compound	symmetry	method	formation energy relative to the convex hull [meV per atom]	cohesive energy [eV per atom]	electronic density of states at the Fermi level N(E<sub>F</sub>) [per eV per atom]	unrenormalised electronic heat capacity coefficient [mJ/(mol K²)]	density ρ [g/cm^3]
Ca<sub>2</sub>Zn<sub>5</sub>Al<sub>3</sub>	No. 72	r²SCAN	49	2.50	0.36	8.5	4.23